Calculated properties

When As6Co4Ga6IrMnO18Sr12 in C222, #21 is calculated with r2SCAN, the cell volume V (Z = 2) is 1451 Å³ and the volume per atom is 15.11 Å³.
We ran PET-OMat-S+D3(BJ) (machine-learned potential) on CaCl2SSr in P2/m, #10 and found that its cell volume V (Z = 2) is 271.8 Å³.